Computed values

According to r2SCAN+rVV10, Zn2NiAl2F14 in #147 has a ρ of 3.62 g/cm^3, a decomposition energy ΔE_d (compound minus competing phases) of 116 meV/atom and a cohesive energy of the solid of 4.30 eV/atom. At the r2SCAN level, Fr2Zn3F8 in #12 shows a m_e* along b of 0.41 m0, an electron effective mass along c of 0.43 m0 and an electron effective mass perpendicular to the bc plane of 0.51 m0. At the r2SCAN level, Zn6SeS5 in #157 shows a static ε_r of 9. According to r2SCAN+rVV10 with HSE06 band edges, tin incorporated on the bismuth sublattice (SnBi) in Bi2Te3 in #12 (Wyckoff 4i, x = 0.23, y = 0, z = 0.69, growth conditions giving the defect its lowest formation energy) has a formation energy E_f of the defect with charge +1 for a Fermi level at the top of the valence band of 0.84 eV and a formation energy E_f of the defect with charge -1 for a Fermi level at the top of the valence band of 1.44 eV. According to PBEsol, NaNbS2 in P-6m2 (-1% biaxial strain in the (0001) plane) has an electron effective mass of 0.49 m0. At the r2SCAN level, LaYSn in #139 shows an average Bader volume per La atom of 28.6 Å3, an average Bader volume per Y atom of 23.0 Å3 and an average Bader volume per Sn atom of 45.9 Å3. According to r2SCAN, Ti2TaNb in #123 has a hyperbolic bandwidth of 0.00 eV and a mean imaginary dielectric constant ε₂ due to interband transitions at wavelengths of 800 to 2500 nm of 47. At the r2SCAN with HSE06 band edges level, nitrogen incorporated on the oxygen sublattice (NO) in MgSeO3 in #62 (growth environment most conducive to this defect, lattice site 4c (0.07, 0.25, 0.82)) shows a formation energy E_f of the defect with charge +1 for a Fermi level at the top of the valence band of 3.36 eV, a formation energy E_f of the defect with charge 0 for a Fermi level at the top of the valence band of 3.87 eV and a formation energy E_f of the defect with charge -1 for a Fermi level at the top of the valence band of 6.08 eV. At the r2SCAN level, the (103) surface of Zr3ZnIn2 in P4/mmm (ending in Zr over ZrZnIn2) shows a surface energy σ of 1.5 J m-2. As measured, Pb(IO3)2 (Pbcn) has a density of 6.5 g/cm³ (orthorhombic, 298 K). As measured, Pb(IO3)2 (phase not stated) has a formation enthalpy of -118.4 kcal/mol (298 K). According to r2SCAN+rVV10, Pb(IO3)2 in Pbcn has a distance to the convex hull of 0.0 meV/atom, a cohesive energy of the solid of 3.23 eV/atom, a ρ of 6.68 g/cm^3 and a spin-orbit-corrected formation energy per atom of -0.615 eV/atom. At the r2SCAN level, Hg2Ge2AsP3 in #5 (600 K) shows a lattice thermal conductivity of 0.85 W/m·K, a lattice thermal conductivity without isotope scattering of 0.86 W/m·K, a κ_ph with boundary scattering for 100 nm grains of 0.64 W/m·K, a phononic thermal diffusivity of 0.49 mm²/s, a C_V of 1.75 MJ/(m³ K) and an anharmonic phonon line width in % of frequency (heat-capacity-weighted average) of 3.7. At the r2SCAN level, Mg2RhGe in #194 shows a principal EFG component V_zz at the Ge site of 16.9 ×10²¹ V/m², a η_Q(Ge) of 0.00, a modulus of the germanium nuclear quadrupole coupling e²Qq/h of 80.3 MHz and a highest Ge NQR frequency of 13.4 MHz. According to r2SCAN shifted to the HSE06 gap, KHgRu2O8 in #2 has a calculated onset energy in excess of the band gap E_g of 0.25 eV, a direct-transition absorption onset at α = 10 × 10⁴ cm⁻¹ of 0.78 eV, an α at 589 nm (direct transitions only) of 14 per μm and an ideal solar cell efficiency for a 0.5 μm thick absorber with direct absorption only of 7.6 %. According to r2SCAN+U+rVV10, InCrF6 in #12 has an electron mass 2° off the [10−1] direction of 0.98 m0, an effective mass of electrons in the [101] direction of 2.4 m0 and a m_e* along b of 32 m0. At the r2SCAN level, TaNi2Zn in #123 shows a shear modulus G of 74.9 GPa, a modulus of elasticity in tension of 199 GPa, a transverse contraction ratio of 0.33, a ρ of 11.8 g/cm^3, a K of 193 GPa and a universal anisotropy factor A_U of 1.1. According to r2SCAN, SrAu4In in #216 has a volume per atom of 21 A^3/atom.